- WMoCo6 (space group Pmm2): r2SCAN zz component of the W electric-field-gradient tensor in its principal axis system -4.19 ×10²¹ V/m², EFG asymmetry (W) 0.44, zz component of the Mo electric-field-gradient tensor in its principal axis system -2.13 ×10²¹ V/m², EFG asymmetry (Mo) 0.55, size of the Mo NMR quadrupolar coupling C_Q 1.13 MHz, max. NQR freq. (Mo) 0.323 MHz
- NdTa2O6F (space group Imma): r2SCAN+rVV10 calculated density 7.27 g/cm³, energy relative to competing phases 77 meV per atom
- C2H8N10O4 (space group P21/c): r2SCAN+rVV10 shifted to the HSE06 gap photon energy at which the direct absorption coefficient reaches 1 μm⁻¹ 4.85 eV, theoretical E_onset − E_g 0.08 eV, photon energy at which the direct absorption coefficient reaches 10 μm⁻¹ 4.88 eV, optical absorption coefficient for vertical transitions at a wavelength of 589 nm 0.00 per μm, maximum theoretical PV efficiency for a 0.5-micrometer-thick absorber (direct absorption only) 0.0 %
- TiPd5Cu4 (space group P4/mmm): r2SCAN average Bader charge of Ti 1.55 e, average Bader charge of Pd -0.47 e, average Bader charge of Cu 0.20 e
- Ag2Al7La2Y (space group R-3m): r2SCAN Drude plasma frequency 3.38 eV, root-mean-square Fermi velocity 5.32 ×10⁵ m/s, product of resistivity and mean free path 24.8 ×10⁻¹⁶ Ω m², lowest Drude plasma frequency 2.93 eV, ω_p,max 3.58 eV, product of resistivity and electron mean free path along the most favourable axis 21.9 ×10⁻¹⁶ Ω m²
- O8Sr6Zr (space group Fm-3m), Sr vacancy diffusion, ion charge: 2, path: the easiest: HSE06 on a learned potential's paths migration barrier 1.03 eV
- As4Ba3O19U2 (space group C2/c): HSE06 theoretical E_g 4.52 eV
- Co2NZr8 (space group C2/m), -1.2% uniaxial strain along [010]: SevenNet-0 (machine-learned potential) strain energy 0.593 meV per atom, uniaxial stress (+ tensile, − compressive) -0.841 GPa
- Ca2Rh2InSn3 (space group Cm): r2SCAN rhodium 4d occupation number per atom 8.6, normalized first moment of the occupied Rh 4d projected density of states about E_F -2.34 eV, indium 5s occupation number per atom 1.3, normalized first moment of the occupied In 5s projected density of states about E_F -5.75 eV, indium 5p occupation number per atom 2.3, normalized first moment of the occupied In 5p projected density of states about E_F -2.80 eV
- Al2CaS2Se2 (space group Cccm): r2SCAN Al–S nearest-neighbor distance 2.25 Å, Al–Se nearest-neighbor distance 2.40 Å, Ca–S nearest-neighbor distance 3.11 Å
- IrNbSe4 (space group Cm): r2SCAN+rVV10 and r2SCAN frequency of the strongest IR mode 191 cm-1, intensity of the strongest IR band 552 km/mol, total infrared intensity 1172 km/mol, largest ω_LO among the polar modes 325 cm-1
- Rh3PtSn4 (space group Pm): r2SCAN tin 5p occupation number per atom 2.4, normalized first moment of the occupied Sn 5p projected density of states about E_F -3.45 eV